non-crystalline B52H17N21Si10 (density 1.729 g/cm³); r2SCAN+rVV10 (remark: a learned potential made the glass; this method failed its lab check; its conductivities tend to be low); Allen-Feldman thermal conductivity (600 K): 0.973 W/(m K)
non-crystalline B49C24H17N10 (density 2.634 g/cm³); r2SCAN+rVV10 (remark: a learned potential made the glass; the glass is under strong stress; this method failed its lab check; its conductivities tend to be low); Allen-Feldman thermal conductivity (600 K): 2.50 W/(m K)